Calculated properties

1. SrPdIn2 in Cmcm: r2SCAN thermal pressure at 300 K (a) 3.2 MPa/K, thermal pressure at 300 K (b) 2.4 MPa/K, thermal pressure at 300 K (c) 2.8 MPa/K
2. delafossite copper scandium oxide in R$\bar{3}$m, #166: r2SCAN thermal pressure at 300 K (a) 1.7 MPa/K, thermal pressure at 300 K (b) 1.7 MPa/K, thermal pressure at 300 K (c) 0.95 MPa/K
3. t-triiron boride in I$\bar{4}$, #82: r2SCAN thermal pressure at 300 K (a) 5.7 MPa/K, thermal pressure at 300 K (b) 5.7 MPa/K, thermal pressure at 300 K (c) 5.8 MPa/K
4. 15R-ZnS in R3m: r2SCAN thermal pressure at 300 K (a) 1.6 MPa/K, thermal pressure at 300 K (b) 1.6 MPa/K, thermal pressure at 300 K (c) 1.6 MPa/K